- NaAlSe2 [I-42d, tetragonal]: DFT (r2SCAN) unit cell volume (16 atoms) 418.9 Å³